At the r²SCAN+U level, YMn3(BO3)4 (R3) (at a temperature of 600 K) shows a lattice thermal conductivity (a) of 2.5 W/(m K), a lattice thermal conductivity (b) of 2.5 W/(m K) and a lattice thermal conductivity (c) of 2.4 W/(m K).
According to DFT (r2SCAN), Ag5Al4 (P-1) has a permittivity at 633 nm (ε1) of -15 and a permittivity at 633 nm (ε2) of 31.
At the DFT (r2SCAN) level, Y4Al5Si6 (Cmc2_1) shows an electrons per atom (filled shells, Y 4d) of 2.3, a band centre from the Fermi level (filled shells, Y 4d) of -2.80 eV, an electrons per atom (filled shells, Al 3p) of 2.0, a band centre from the Fermi level (filled shells, Al 3p) of -4.88 eV, an electrons per atom (filled shells, Si 3p) of 3.1 and a band centre from the Fermi level (filled shells, Si 3p) of -3.50 eV.
At the DFT (r2SCAN) level, MgCu2P2 (P-3m1) shows an electrons per atom (filled shells, Cu 3d) of 9.7, a band centre from the Fermi level (filled shells, Cu 3d) of -3.34 eV, an electrons per atom (filled shells, P 3p) of 4.4 and a band centre from the Fermi level (filled shells, P 3p) of -3.35 eV.
At the r²SCAN+rVV10 level, WOF4 (I4) shows a distance to the next valence band of 0.00 eV.
At the DFT (r2SCAN) level, HfZr2Ni4Sb4 (I-42m) (at 600 K) shows a lattice thermal conductivity (a) of 3.8 W/(m K), a lattice thermal conductivity (b) of 3.8 W/(m K) and a lattice thermal conductivity (c) of 4.0 W/(m K).
At the hybrid DFT (HSE06) level, Al on Hg's site in AgHg2AlTe4 (I-42m) shows a transition level above valence band (+1/0) of 0.97 eV and a transition level below conduction band (+1/0) of 0.00 eV.
At the r²SCAN+rVV10 level, trigonal La2O3(0001) grown on Ruddlesden-Popper Ba2ZrS4(001) shows a work of separation of 0.759 J/m², a shortest distance across of 2.55 Å and an interface dipole of 0.147 eV.